We ran r²SCAN+rVV10 on In<sub>2</sub>Zn<sub>2</sub>Se<sub>5</sub> (space group R3m) and found that its nearest neighbours (Zn–Se) is 2.35 Å and its nearest neighbours (In–Se) is 2.60 Å. When Au<sub>3</sub>Pt<sub>2</sub>Pd<sub>2</sub> (space group C2/m) is calculated with r2SCAN meta-GGA, the nearest neighbours (Pd–Pd) is 2.76 Å, the nearest neighbours (Pt–Pt) is 2.79 Å and the nearest neighbours (Au–Au) is 2.80 Å. When SnIn<sub>6</sub>Mg<sub>5</sub> (space group Immm) is calculated with r2SCAN meta-GGA, the nearest neighbours (Mg–In) is 3.11 Å and the nearest neighbours (Mg–Sn) is 3.15 Å. We ran r2SCAN meta-GGA on CaSr<sub>2</sub>SiO (space group P4/mmm) and found that its nearest neighbours (Ca–O) is 2.39 Å, its nearest neighbours (Sr–O) is 2.50 Å and its nearest neighbours (Sr–Si) is 3.46 Å. When C<sub>16</sub>H<sub>22</sub>Cl<sub>6</sub>F<sub>2</sub>N<sub>2</sub>Sn (space group P-1) is calculated with r²SCAN+rVV10, the nearest neighbours (N–H) is 1.03 Å, the nearest neighbours (H–C) is 1.08 Å, the nearest neighbours (C–F) is 1.35 Å, the nearest neighbours (C–C) is 1.38 Å, the nearest neighbours (H–Cl) is 2.31 Å and the nearest neighbours (Sn–Cl) is 2.43 Å. We ran r2SCAN meta-GGA on PaMgSr<sub>2</sub>S<sub>5</sub> (space group Cmc2<sub>1</sub>) and found that its nearest neighbours (Mg–S) is 2.39 Å, its nearest neighbours (Pa–S) is 2.71 Å and its nearest neighbours (Sr–S) is 2.96 Å. We ran r2SCAN meta-GGA on Ga<sub>2</sub>RuSc (space group Fm-3m) and found that its nearest neighbours (Ru–Ga) is 2.71 Å and its nearest neighbours (Sc–Ga) is 2.71 Å. When SiSe<sub>2</sub> (silicon(IV) selenide) (space group P2<sub>1</sub>/c) is calculated with r²SCAN+rVV10, the nearest neighbours (Si–Se) is 2.28 Å. We ran r2SCAN meta-GGA on In<sub>12</sub>AgCa<sub>4</sub> (space group Im-3m) and found that its nearest neighbours (Ag–In) is 2.79 Å, its nearest neighbours (In–In) is 3.12 Å and its nearest neighbours (Ca–In) is 3.38 Å. We ran r2SCAN meta-GGA on Rh<sub>3</sub>Co<sub>13</sub> (space group P-6m2) and found that its nearest neighbours (Co–Co) is 2.43 Å and its nearest neighbours (Co–Rh) is 2.54 Å. When CaGeAs (space group P4/nmm) is calculated with r2SCAN meta-GGA, the nearest neighbours (Ge–As) is 2.35 Å and the nearest neighbours (Ca–As) is 2.94 Å. We ran r²SCAN+rVV10 on Sr2Y4Sb3N2 (space group I4/mmm) and found that its nearest neighbours (Y–N) is 2.38 Å, its nearest neighbours (Sr–N) is 2.61 Å and its nearest neighbours (Y–Sb) is 3.16 Å. When SnAg<sub>3</sub>Sc<sub>4</sub> (space group P4/mmm) is calculated with r2SCAN meta-GGA, the nearest neighbours (Sc–Ag) is 2.96 Å and the nearest neighbours (Sc–Sn) is 3.03 Å. We ran r²SCAN+U on NiSr<sub>2</sub>O<sub>3</sub>Cl (space group P4/nmm) and found that its nearest neighbours (Ni–O) is 1.91 Å, its nearest neighbours (Sr–O) is 2.45 Å and its nearest neighbours (Sr–Cl) is 2.98 Å. We ran r2SCAN meta-GGA on CuPt<sub>3</sub>Ca<sub>4</sub> (space group Pmm2) and found that its nearest neighbours (Pt–Cu) is 2.53 Å, its nearest neighbours (Pt–Pt) is 2.76 Å and its nearest neighbours (Ca–Pt) is 2.92 Å. We ran r²SCAN+rVV10 on Tl<sub>8</sub>TeI<sub>3</sub>Cl<sub>3</sub> (space group R-3m) and found that its nearest neighbours (Tl–Cl) is 3.15 Å, its nearest neighbours (Tl–Te) is 3.27 Å and its nearest neighbours (Tl–I) is 3.44 Å. When IrV<sub>2</sub>Nb (space group Ama2) is calculated with r2SCAN meta-GGA, the nearest neighbours (Nb–V) is 2.44 Å, the nearest neighbours (V–V) is 2.45 Å and the nearest neighbours (V–Ir) is 2.69 Å. We ran r²SCAN+rVV10 on C<sub>26</sub>H<sub>16</sub>N<sub>4</sub>O<sub>4</sub> (space group P-1) and found that its nearest neighbours (C–H) is 1.08 Å, its nearest neighbours (C–O) is 1.22 Å, its nearest neighbours (C–N) is 1.33 Å and its nearest neighbours (C–C) is 1.38 Å. We ran r²SCAN+rVV10 on Ag2AuAsTe4 (space group P2/m) and found that its nearest neighbours (Ag–Te) is 2.70 Å, its nearest neighbours (Au–Te) is 2.73 Å and its nearest neighbours (As–Te) is 2.91 Å. When TeSe<sub>3</sub>O (space group P1) is calculated with r²SCAN+rVV10, the nearest neighbours (Te–O) is 1.88 Å, the nearest neighbours (Se–Se) is 2.32 Å and the nearest neighbours (Te–Se) is 2.53 Å. We ran r2SCAN meta-GGA on ScZnCaNaSi<sub>4</sub>O<sub>12</sub> (space group C2) and found that its nearest neighbours (Si–O) is 1.59 Å, its nearest neighbours (Sc–O) is 2.03 Å, its nearest neighbours (Zn–O) is 2.04 Å, its nearest neighbours (Ca–O) is 2.34 Å and its nearest neighbours (Na–O) is 2.39 Å. When CaFeTi2N4 (space group Cmcm) is calculated with r2SCAN meta-GGA, the nearest neighbours (Fe–N) is 1.84 Å, the nearest neighbours (Ti–N) is 1.93 Å and the nearest neighbours (Ca–N) is 2.37 Å. When Rb3YNp2S6 (space group C2/m) is calculated with r²SCAN+rVV10, the nearest neighbours (Y–S) is 2.77 Å, the nearest neighbours (Np–S) is 2.83 Å and the nearest neighbours (Rb–S) is 3.31 Å. When InNb<sub>6</sub>Ta (space group Pm-3) is calculated with r2SCAN meta-GGA, the nearest neighbours (Nb–Nb) is 2.57 Å, the nearest neighbours (Ta–Nb) is 2.94 Å and the nearest neighbours (Nb–In) is 2.97 Å. When FrLi<sub>5</sub>B<sub>2</sub>O<sub>6</sub> (space group C2/c) is calculated with r2SCAN meta-GGA, the nearest neighbours (B–O) is 1.37 Å, the nearest neighbours (Li–O) is 1.90 Å and the nearest neighbours (Fr–O) is 3.23 Å. We ran r2SCAN meta-GGA on Al<sub>8</sub>Sc<sub>3</sub>La (space group R3m) and found that its nearest neighbours (Al–Al) is 2.67 Å, its nearest neighbours (Sc–Al) is 3.12 Å and its nearest neighbours (La–Al) is 3.19 Å. We ran r2SCAN meta-GGA on UCa<sub>4</sub>K<sub>2</sub>Si<sub>4</sub>O<sub>16</sub> (space group P-1) and found that its nearest neighbours (Si–O) is 1.61 Å, its nearest neighbours (U–O) is 1.86 Å, its nearest neighbours (Ca–O) is 2.30 Å and its nearest neighbours (K–O) is 2.73 Å. When Sc<sub>2</sub>Cu<sub>2</sub>Sr<sub>3</sub>O<sub>5</sub>Se<sub>2</sub> (space group I4/mmm) is calculated with r2SCAN meta-GGA, the nearest neighbours (Sc–O) is 1.97 Å, the nearest neighbours (Cu–Se) is 2.51 Å and the nearest neighbours (Sr–O) is 2.54 Å. We ran r2SCAN meta-GGA on Sc3Co2NiSn3 (space group P-62m) and found that its nearest neighbours (Ni–Sn) is 2.62 Å, its nearest neighbours (Co–Sn) is 2.68 Å and its nearest neighbours (Sc–Co) is 2.82 Å. When KBi(NO3)Cl3 (space group P21/c) is calculated with r2SCAN meta-GGA, the nearest neighbours (N–O) is 1.25 Å, the nearest neighbours (Bi–Cl) is 2.57 Å and the nearest neighbours (K–O) is 2.82 Å. When Cs<sub>5</sub>Sb<sub>2</sub>I<sub>2</sub> (space group Cmce) is calculated with r²SCAN+rVV10, the nearest neighbours (Sb–Sb) is 2.79 Å, the nearest neighbours (Cs–I) is 3.81 Å and the nearest neighbours (Cs–Sb) is 3.89 Å. We ran r2SCAN meta-GGA on Pd<sub>12</sub>VTi<sub>3</sub> (space group P4/mmm) and found that its nearest neighbours (Ti–Pd) is 2.71 Å, its nearest neighbours (Pd–Pd) is 2.75 Å and its nearest neighbours (V–Pd) is 2.75 Å.